Q: What does DFT (r2SCAN) give for TiMoN2 (space group Pmmn)?
A: The Λ at κ_cum/κL = 0.5 (r2SCAN phonon BTE, 300 K) is 104.9 nm and the fractional four-phonon contribution to the inverse lifetime of heat-carrying phonons at 300 K from Boltzmann transport theory at the r2SCAN level is 1.9 %.